## Co1 Fe3 Mn3 Pt1 (P4mm)
SevenNet-l3i5 (machine-learned potential) results
volume of the conventional unit cell (8 atoms): 94.28 Å³

## LaFe2AsF4 (C2/m)
r²SCAN+U results
volume of the conventional unit cell: 307.7 Å³
number of atoms in the cell: 16

## Nb1 S4 W1 (Cm)
PBE+D3(BJ) results
volume of the conventional unit cell: 213.2 Å³
number of atoms in the cell: 12

## Ru4 Ti1 W3 (I4/mmm)
AM05 results
volume of the conventional unit cell: 231.5 Å³
number of formula units Z: 2

## Be1 Cu2 Sn1 Te4 (I4̄2m)
HSE06 hybrid DFT results
volume of the conventional unit cell: 433.7 Å³
number of formula units Z: 2
volume per atom: 27.11 Å³

## ScAgTe2 (P-421m)
DFT-LDA results
volume of the conventional unit cell: 195.4 Å³
number of atoms in the cell: 8

## Ni1 O3 Tc1 (R3c)
r²SCAN+rVV10 results
volume of the conventional unit cell (hexagonal axes, Z = 6): 307.8 Å³

## ThRhAs (Pnma)
DFT (PBEsol) results
volume of the conventional unit cell (Z = 4): 242.6 Å³
volume per atom: 20.22 Å³

## Ag1 Al1 Cl6 K2 (Fm3̄m)
PET-OMAD-S (machine-learned potential) results
volume of the conventional unit cell: 980.6 Å³
number of atoms in the cell: 40

## ScAu8Ga2 (C2/m)
DFT (PBEsol) results
volume of the conventional unit cell (Z = 2): 374.4 Å³

## Hf1 O6 Pb2 Ru1 (I4/m)
MACE-MPA-0 (machine-learned potential) results
volume of the conventional unit cell: 269.7 Å³
number of atoms in the cell: 20

## K1 P1 Rb2 (Cmcm)
r2SCAN meta-GGA results
volume of the conventional unit cell: 614.1 Å³
number of formula units Z: 4